Simulation summary

Zr6Sc2C7 [Fm-3m] by r2SCAN => unit-cell volume (Z = 4) 829.8 Å³
Sr2SiTeSe3 [P2_1/m] by r2SCAN => unit-cell volume (14 atoms) 414.5 Å³
FeNb4Si [P4/mcc] by r2SCAN => unit-cell volume 191.8 Å³, number of formula units Z 2
ZnRuTiHf [I4/mmm] by PBEsol => unit-cell volume (16 atoms) 253.4 Å³
Ni4PdIrGe4Si2 [I4mm] by r2SCAN+rVV10 => unit-cell volume (24 atoms) 327.5 Å³, volume per atom 13.65 Å³
La5CSe4 [I4] by r2SCAN+rVV10 => unit-cell volume (Z = 2) 536.4 Å³
MoW3Ta2 [Amm2] by PBEsol => unit-cell volume 194.1 Å³, number of formula units Z 2
RuSiAsP [Pmc21] by PBEsol => unit-cell volume (Z = 8) 511.7 Å³
SiF4 [I-43m] by rVV10 (remark: doubtful: two programs disagree under rVV10) => unit-cell volume (Z = 2) 152.1 Å³, volume per atom 15.21 Å³
AlCu3Ti [Cmcm] by r2SCAN => unit-cell volume (20 atoms) 259.6 Å³, volume per atom 12.98 Å³
SnIr4Mg5 [C2/m] by r2SCAN => unit-cell volume (20 atoms) 317.2 Å³
W3NbS6Se2 [P3m1] by LDA => unit-cell volume (Z = 1) 215.0 Å³
AlTaTi2 [Fm-3m] by r2SCAN => unit-cell volume (Z = 4) 266.8 Å³
B2 ZrRh by r2SCAN => unit-cell volume (2 atoms) 35.27 Å³
Ni4Ir4Zr3Hf [Cm] by HSE06 => unit-cell volume (24 atoms) 376.7 Å³, volume per atom 15.70 Å³
CdBaO2 [R-3m] by LAK => unit-cell volume (hexagonal axes) 208.4 Å³, number of atoms in the cell 12, volume per atom 17.37 Å³
Pd2Sc3 [P4/mbm] by r2SCAN => unit-cell volume (10 atoms) 198.0 Å³
ScHO2 [Cmc2_1] by r2SCAN+D3(BJ) => unit-cell volume 167.4 Å³, number of formula units Z 4
AgRuZr2 [P4/mmm] by r2SCAN => unit-cell volume 75.08 Å³, number of formula units Z 1
lonsdaleite Si by r2SCAN => unit-cell volume 80.47 Å³, number of atoms in the cell 4
M-type TaLuO4 by PET-OMat-S (machine-learned potential) => unit-cell volume 287.5 Å³, number of formula units Z 4
CsMoO3F [P4bm] by r2SCAN+rVV10 => unit-cell volume (24 atoms) 397.4 Å³
W3Ti2C3 [R-3m] by r2SCAN => unit-cell volume (hexagonal axes) 281.5 Å³, number of atoms in the cell 24
L12 Pt3Ni [Pm-3m] by EAM (force field) => unit-cell volume (Z = 1) 55.50 Å³, volume per atom 13.87 Å³